Simulation summary

Q: What does r2SCAN meta-GGA give for SrPd2Ag4 [I4/mmm] (remark: metallic, and in good metals electrons carry most of the heat)?
A: The K/G is 3.25, the longitudinal acoustic velocity is 3.80 km s⁻¹, the v_t is 1.77 km s⁻¹, the average speed of sound is 2.00 km s⁻¹, the T_Debye is 222 K and the minimal lattice thermal conductivity (k_min) is 0.57 W/(m·K).

Q: What does HSE06 hybrid DFT give for Mg4Ag4Bi3Sb [I4mm, #107]?
A: The volume per atom is 23.3 Å3/atom.

Task: estimate the GGA-PBEsol result for ZnCd3SSeTe2 [Pm].
Answer: volumetric mass density 5.579 g/cc, average nearest-neighbor distance 2.555 Å, lattice parameter a 7.456 Å, unit-cell edge length b 4.345 Å, unit-cell edge length c 7.491 Å and interaxial angle β in the conventional cell 109.4 degrees

Task: estimate the GGA-PBEsol result for SrZrSi2O7 [Cmcm, #63].
Answer: lowest optical-branch frequency at the BZ center (negative for an imaginary mode) 62.61 1/cm, ε_∞ (isotropic average) 3.252 and polarization-averaged long-wavelength refractive index 1.803

Q: What does HSE06 hybrid DFT give for C16H12BClN2 [P21, #4]?
A: The calculated band gap is 2.69 eV.

Q: What does PET-MAD-S 1.6 (machine-learned potential) give for TiZr3Nb2N6 [P-6m2, #187]?
A: The lowest optical-branch frequency at the BZ center (negative for an imaginary mode) is 84.88 1/cm.

Q: What does r2SCAN meta-GGA give for Sc3Co2Si7 [Cmmm]?
A: The real permittivity ε′ at 633 nm is 1.6 and the dielectric loss factor ε″ at 633 nm wavelength is 27.

Task: estimate the r²SCAN, of the electrons alone, at long wavelengths result for Na3PO4 [P-43n, #218].
Answer: linear birefringence 0.000 and refractive index 1.504
In experiments on Na3PO4 (P-421c), the refractive index is 1.508 (at 589 nm, greatest principal value).

Q: What does r2SCAN meta-GGA give for Ni6Al2B [Fm-3m, #225]?
A: The R(450 nm) is 47 %, the R(550 nm) is 56 %, the R(633 nm) is 65 % and the R(650 nm) is 66 %.

Task: estimate the B3LYP result for C15 TaCo2 [Fd-3m].
Answer: ΔH_f 0.00 eV per atom

Task: estimate the MACE-MPA-0 (machine-learned potential) result for Na2B2ZrO6 [R-3m].
Answer: lowest optical-branch frequency at the BZ center (negative for an imaginary mode) -145.9 1/cm

Q: What does r²SCAN with HSE06 band edges give for interstitial Si in Si5O(PO4)6 [R-3] (in the growth that favours it most)?
A: The formation energy in the -3 charge state with the Fermi level at the valence band maximum is 27.24 eV.

Q: What does r2SCAN meta-GGA give for Ti4AlBi2 [I4/mcm, #140]?
A: The mean atoms-in-molecules (AIM) basin volume for Ti is 13.5 Å^3, the mean atoms-in-molecules (AIM) basin volume for Al is 20.1 Å^3 and the mean atoms-in-molecules (AIM) basin volume for Bi is 34.4 Å^3.

Task: estimate the N12 result for ZnNi2Ga [Fm-3m].
Answer: calculated band gap 0.00 eV

Q: What does r²SCAN+rVV10 give for cubic ScS(100) deposited on cubic TmIn3(100)?
A: The work of interfacial separation is 1.10 J/m^2, the shortest film–substrate distance is 3.06 Å and the junction contact potential is -1.53 eV.

Q: What does GGA-PBEsol give for RbCdAsBr3Cl3 [P1]?
A: The polycrystalline shear modulus in the Voigt-Reuss-Hill approximation is 5.28 GPa, the Young's modulus (Voigt–Reuss–Hill average) is 14.09 GPa, the Poisson's ratio (Hill) is 0.334, the polycrystalline longitudinal sound velocity is 2.470 km s⁻¹ and the transverse sound velocity v_t of the polycrystalline aggregate is 1.232 km s⁻¹.